P (R3̄m, #166)
functional: DFT-LDA
unit-cell volume (hexagonal axes): 525.4 Å³
number of atoms in the cell: 24

K₂NiFeO₄ (I4̄, #82)
functional: r2SCAN+rVV10
conventional cell volume: 238.2 Å³
number of formula units Z: 2

AuPd₂InSn₄ (P3̄m1, #164)
functional: hybrid DFT (HSE06)
volume of the conventional unit cell: 180.9 Å³
number of atoms in the cell: 8
volume per atom: 22.61 Å³

SrCu₂O₂ (C2/m, #12)
functional: DFT (r2SCAN)
unit cell volume (20 atoms): 331.8 Å³